crystal, symmetry, system, theory, wave-like tunneling fraction of κ_L at 300 K from the Boltzmann transport equation with a machine learning potential [%], "4-phonon scattering normalised by total scattering for heat-transporting modes at 300 K (phonon Boltzmann equation, MLFF) [%]", "mean free path above which phonons carry half of the heat at 300 K (Boltzmann transport, machine-learned potential) [nm]", lattice contribution to the a-axis thermal conductivity at 300 K (MLFF + BTE) [W/m·K], κ_lat along the b axis at 300 K from the phonon Boltzmann equation with a machine-learned potential [W/m·K], "κ_L,c(300 K) from MLIP + phonon BTE [W/m·K]"
Cu3TaSe4, P-43m, temperature: 300, "Boltzmann equation in PET-MAD, on a structure that the potential relaxed and DFT didn't", 1.56, 14.1, 194.3, 5.97, 5.97, 5.97
LiAgCdSnTe2Se2, C2, temperature: 300, "Boltzmann equation in PET-MAD, on a structure that the potential relaxed and DFT didn't", 5.16, 24.3, 57.1, 1.40, 1.21, 1.48